First-principles data

crystal	symmetry	functional	energy of mixing ΔE_mix (reference states: LiCl and LiBr, both in space group Fm-3m) [meV/atom]
Li2BrCl	P4/mmm	DFT (PBE)	14.72